TaON [C2/m], C on N's site, site 4i at 0.26 0 0.15, in the growth that favours it most / r2SCAN with HSE06 band edges (remark: further charges may be stable) / formation energy with Fermi level in mid gap: 2.77 eV
kotoite (magnesium orthoborate), Al substituting for Mg (AlMg), site 2a at 0 0 0, in the growth that favours it most / r2SCAN with HSE06 band edges (remark: further charges may be stable) / formation energy with Fermi level in mid gap: 0.29 eV
MgNH [P6/m], C on N's site, site 6k at 0.08 0.35 0.5, in equilibrium with the phases into which the crystal would decompose / r2SCAN with HSE06 band edges / formation energy with Fermi level in mid gap: 2.99 eV
Cu2CdGeSe3S [Cm], missing Cu atom (VCu), in the growth that favours it most / r2SCAN with HSE06 band edges / formation energy with Fermi level in mid gap: 0.31 eV
Ra2In2O5 [Ima2], O vacancy, site 8c at 0.01 0.75 0.25, in the growth that favours it most / r2SCAN with HSE06 band edges (remark: further charges may be stable) / formation energy with Fermi level in mid gap: -0.99 eV
S2I2O11 [P21/c], interstitial H, in equilibrium with the phases into which the crystal would decompose / r2SCAN+rVV10 with HSE06 band edges (remark: further charges may be stable) / formation energy with Fermi level in mid gap: 0.62 eV
stannite-type Cu2ZnSiTe4, Al substituting for Si (AlSi), in the growth that favours it most / r2SCAN+rVV10 with HSE06 band edges / formation energy with Fermi level in mid gap: -0.05 eV
antiperovskite Sr3GeO [Pnma], N substituting for Ge (NGe), in the growth that favours it most / r2SCAN+rVV10 with HSE06 band edges / formation energy with Fermi level in mid gap: 2.00 eV
Nb2Ir2GaSb [I-42d], Se substituting for Sb (SeSb), in the growth that favours it most / r2SCAN with HSE06 band edges (remark: further charges may be stable) / formation energy with Fermi level in mid gap: 1.09 eV
ZnSiAsP [I212121], O on As's site, in the growth that favours it most / r2SCAN with HSE06 band edges / formation energy with Fermi level in mid gap: 2.23 eV
monoclinic zinc tungstate, missing O atom (VO), site 4g at 0.28 0.39 0.06, in the growth that favours it most / r2SCAN with HSE06 band edges (remark: further charges may be stable) / formation energy with Fermi level in mid gap: -0.05 eV
Na2HfSi2O7 [P-1], P substituting for Si (PSi), site 2i at 0.19 0.56 0.66, in the growth that favours it most / r2SCAN with HSE06 band edges / formation energy with Fermi level in mid gap: -0.24 eV